Calculated properties

* In3Ge3Te5 (P1): r²SCAN+rVV10 calculated energy gap 0.00 eV
* Cu₇Ni (Fm3̄m): isotropic Eliashberg theory in r²SCAN superconducting critical temperature T_c (isotropic Migdal–Eliashberg, r2SCAN, with any spin–orbit coupling correction) 0.0 K
* Hf₃CN₂ (I4/mmm): r2SCAN meta-GGA electronic density of states near the Fermi level (within about 0.2 eV) 0.226 states/eV per atom, Hill shear modulus 199.0 GPa, E_VRH 481.7 GPa, elastic stiffness constant C11 539.0 GPa, elastic stiffness constant C12 184.4 GPa, elastic stiffness constant C13 120.7 GPa
* PtCu₄O₅ (P2/m): r²SCAN and HSE06 electronic contribution to the dielectric constant 5.92, ε_ion 2.33, index of refraction 2.43, Δn 0.205, R (below E_g) 0.174, electronic polarizability volume 16.6 Å³ per formula unit
* BaBeH4 (P42/nmc): r2SCAN meta-GGA mean Bader charge on barium atoms 1.54 e, mean Bader charge on beryllium atoms 1.61 e, mean Bader charge on hydrogen atoms -0.79 e
* CaLa2InN (P4/mmm): r²SCAN+rVV10 formation energy per atom -1.03 eV per atom
* AlB₂N₃ (P4̄m2), ε_biax = +0.5% in the (001) plane: HSE06 hybrid DFT volume 7.2 A^3/atom
* Yb2PdAuSb2 (P-4m2): DFT (PBEsol) Hill shear modulus 34.44 GPa, E_VRH 90.37 GPa, elastic stiffness constant C11 127.5 GPa, elastic stiffness constant C12 53.30 GPa, elastic stiffness constant C13 60.15 GPa, elastic stiffness constant C33 119.5 GPa
* Hf₀.₈Si₀.₂O₀.₈₄N₀.₇₇ glass: r²SCAN+rVV10 (remark: a learned potential made the glass) density 8.77 g cm⁻³
* Al₂In₂BP₅ (Cm), (010) plane strained biaxially by +2.4%, remaining dimensions unchanged: GW (G₀W₀@r²SCAN) calculated minimum direct band gap 1.623 eV
* GaNi₁₂Ge₃ (P4/mmm): r2SCAN meta-GGA N_3d(E_F) of Ni in states/(eV·Ni atom) 0.70, N_4s(E_F) of Ga in states/(eV·Ga atom) 0.013, N_4p(E_F) of Ga in states/(eV·Ga atom) 0.048, N_4s(E_F) of Ge in states/(eV·Ge atom) 0.003, N_4p(E_F) of Ge in states/(eV·Ge atom) 0.063
* Cs2AlF5 (P4/mmm): PET-MAD-S 1.6 (machine-learned potential) wavenumber of the lowest-lying optical phonon at the Brillouin zone centre (negative if imaginary) 59.16 cm^-1
* InFeCu₂Se₄ (I4̄2m): r2SCAN meta-GGA formation energy per atom -0.44 eV per atom
* SnBa₃O (Imma), (011) surface plane, outermost layer a half layer of Ba, subsurface O: r²SCAN+rVV10 WF 2.24 eV
* Sn₂Ni₂TiSc (R3m): r2SCAN meta-GGA mean Bader charge on scandium atoms 1.55 e, mean Bader charge on titanium atoms 1.41 e, mean Bader charge on nickel atoms -1.11 e, mean Bader charge on tin atoms -0.37 e
* Mg2Hg3S5 (I-4m2): r²SCAN+rVV10 formation energy per atom -0.80 eV per atom
* CeLi₂P₂ (P3̄m1), temperature: 300, grain: 50: r²SCAN+rVV10 phonon thermal conductivity κ_ph in the direction where it is highest, from the Boltzmann equation with r2SCAN at 300 K 12.04 W m-1 K-1, directionally averaged lattice thermal conductivity κ_l at 300 K for a monoisotopic composition (Peierls–Boltzmann equation, r2SCAN) 10.75 W m-1 K-1, fractional four-phonon contribution to the inverse lifetime of heat-carrying phonons at 300 K from Boltzmann transport theory at the r2SCAN level 4.7 %, phonon MFP at 50% of cumulative κ_L at 300 K from the Boltzmann transport equation with r2SCAN 71.8 nm, r2SCAN phonon thermal conductivity in the a direction at 300 K from Boltzmann transport theory 12.04 W m-1 K-1, κ_L along b at 300 K (r2SCAN, phonon BTE) 12.04 W m-1 K-1
* Zn4SSe2Te (Pmm2): r2SCAN meta-GGA volume 23.3 A^3/atom
* CdHg₃Se₄ (Pmn2₁): r²SCAN+rVV10 Hg-projected mean phonon frequency 57 cm^-1, Cd-projected mean phonon frequency 97 cm^-1, Se-projected mean phonon frequency 146 cm^-1
* Sn₂Au₂Sr (I4/mmm): r2SCAN meta-GGA average interband ε₂ between 800 and 2500 nm 15
* MnCr₇ (R3̄m): r2SCAN meta-GGA Cr 3d orbital occupancy per atom 5.0, chromium 3d band centre (filled states only, Fermi level at zero) -2.77 eV, Mn 3d orbital occupancy per atom 5.6, manganese 3d band centre (filled states only, Fermi level at zero) -3.55 eV
* Ti5Ge3C (P63/mcm): r2SCAN meta-GGA phonon energy at 50% accumulation of the 77 K electrical resistivity 14 meV
* InRh₄MgSc₂ (R3̄m): r2SCAN meta-GGA scandium electric field gradient (V_zz) 0.09 ×10²¹ V/m², Sc-site field-gradient asymmetry parameter 0.00, magnitude of the Sc quadrupole coupling constant 0.456 MHz, highest Sc NQR frequency 0.098 MHz, magnesium electric field gradient (V_zz) -0.04 ×10²¹ V/m², Mg-site field-gradient asymmetry parameter 0.00
* C₃H₅I₅NNb (Pna2₁): PET-MAD-S 1.6+D3(BJ) (machine-learned potential) (remark: without LO-TO splitting) highest-frequency Γ mode without LO–TO splitting 3110 cm^-1